Simulation summary

We ran r2SCAN+U on GaIn2O6V [No. 146] and found that its Curie Weiss temperature is -6.5 K.
We ran r2SCAN on Pd7P2Te [I4/mmm] and found that its formation energy is -0.41 eV per atom.
We ran r2SCAN with HSE06 band edges on Mn on Sc's site in Sr2BiScO6 [P21/c] (remark: further charges may be stable) and found that its unpaired electrons (charge +1) is 3, its unpaired electrons (charge 0) is 4, its unpaired electrons (charge -1) is 5, its unpaired electrons (charge -2) is 4, its unpaired electrons (charge -3) is 3 and its unpaired electrons (charge -4) is 4.
We ran r2SCAN with HSE06 band edges on H at an interstitial site (H_{i}) in pyrite-type platinum pernitride (in the growth that favours it most) and found that its formation energy with Fermi level in mid gap is 3.32 eV.
We ran r2SCAN with HSE06 band edges on a F dopant on an O site (F_{O}) in Ba3O6PtZn [No. 167] (in the growth that favours it most) and found that its formation energy with Fermi level in mid gap is 1.89 eV.
When p-type transport in zirconium pyroarsenate [No. 15] is calculated with r2SCAN+SOC, the highest power factor over relaxation time (300 K) is 7.1 ×10¹⁰ W/(m K² s), the highest power factor over relaxation time (600 K) is 10 ×10¹⁰ W/(m K² s) and the highest power factor over relaxation time (900 K) is 12 ×10¹⁰ W/(m K² s).
We ran r2SCAN on AsBGaP [No. 160] and found that its volume is 16.9 Å³ per atom.
When NiPa2O6 [Pnnm] is calculated with r2SCAN+U, the Curie Weiss temperature is -4.6 K.